Calculated properties

Crystal	Space group	Functional	Electron density-of-states effective mass (HSE06) [m0]
PbAl2S4	I422	HSE06 with spin-orbit coupling where it matters, at 300 K	0.30